Computed values

r2SCAN+rVV10 run on palladium sulfite (No. 11) finished: unit cell volume (10 atoms) = 139.4 Å³, volume per atom = 13.94 Å³
SevenNet-l3i5 (machine-learned potential) run on MgSnZn₃O₅ (No. 44) finished: unit cell volume (Z = 2) = 270.5 Å³
HSE06 run on Ba₄ZrTi₂SnO₁₂ (No. 186) finished: unit cell volume = 556.8 Å³, number of formula units Z = 2, volume per atom = 13.92 Å³
PBEsol run on high-temperature tetragonal niobium oxyphosphate finished: unit cell volume = 171.6 Å³, number of formula units Z = 2, volume per atom = 12.25 Å³
r2SCAN+rVV10 run on Ni₆SbTe₂ (No. 107) finished: unit cell volume (18 atoms) = 268.9 Å³
PBE run on Ba₃PbS (No. 148) finished: unit cell volume (hexagonal axes, 30 atoms) = 1391 Å³, volume per atom = 46.38 Å³
vdW-DF-cx run on half-Heusler DyNiSb finished: unit cell volume (12 atoms) = 246.4 Å³, volume per atom = 20.53 Å³
MS2 run on rock-salt silver chloride (No. 225) finished: unit cell volume = 169.7 Å³, number of atoms in the cell = 8
r2SCAN+U run on BaMgSi2O6 (P4/mmm) finished: unit cell volume = 293.2 Å³, number of atoms in the cell = 20, volume per atom = 14.66 Å³
HSE06 run on Ca₂HgZn₃O₆ (No. 156) finished: unit cell volume (12 atoms) = 176.6 Å³
optB86b-vdW run on PdPtTe3 (R-3m) finished: unit cell volume (hexagonal axes) = 719.7 Å³, number of atoms in the cell = 30
r2SCAN run on beta-hafnium molybdate finished: unit cell volume (44 atoms) = 568.0 Å³